Ba2SrFeO6 [I4/m] / r2SCAN (remark: doubtful) / unit cell volume (Z = 2) 299.2 Å³
V2AlB6 [P6/mmm] / r2SCAN / unit cell volume 71.10 Å³ / number of atoms in the cell 9 / volume per atom 7.900 Å³
CuAu-ordered AgInS2 / PET-OMat-S (machine-learned potential) / unit cell volume 100.7 Å³ / number of atoms in the cell 4
PtCu2Al2 [R3m] / AM05 / unit cell volume (hexagonal axes) 203.6 Å³ / number of atoms in the cell 15 / volume per atom 13.57 Å³
CsKAu2Cl6 [I-4m2] / r²SCAN+rVV10 / unit cell volume 566.4 Å³ / number of formula units Z 2
SrAu [R-3m] / vdW-DF3-opt2 / unit cell volume (hexagonal axes, 12 atoms) 417.8 Å³
Sc2TiSiC [P4/mmm] / HSE06 / unit cell volume (Z = 1) 79.55 Å³
cubic perovskite LiBaF3 / PBE / unit cell volume 65.46 Å³ / number of formula units Z 1 / volume per atom 13.09 Å³